Simulation summary

| formula | space group | theory | result |
|---|---|---|---|
| Nb$_2$RuTe$_4$ | C2/m | DFT (r2SCAN) | modulus of the niobium nuclear quadrupole coupling e²Qq/h 31.3 MHz; highest Nb NQR frequency 5.16 MHz |
| KCuAu2S2 | C2/m | r2SCAN+rVV10 | modulus of the copper nuclear quadrupole coupling e²Qq/h 37.1 MHz; highest Cu NQR frequency 18.7 MHz; principal EFG component V$_{zz}$ at the S site -6.43 ×10²¹ V/m²; EFG asymmetry parameter η at the S site 0.24; modulus of the sulfur nuclear quadrupole coupling e²Qq/h 10.8 MHz; highest S NQR frequency 5.45 MHz |
| MoCr4Pt | F-43m | DFT (r2SCAN) | modulus of the chromium nuclear quadrupole coupling e²Qq/h 10.9 MHz; highest Cr NQR frequency 5.50 MHz |
| HfNiAu | Cmcm | DFT (r2SCAN) | modulus of the nickel nuclear quadrupole coupling e²Qq/h 11.7 MHz; highest Ni NQR frequency 5.93 MHz |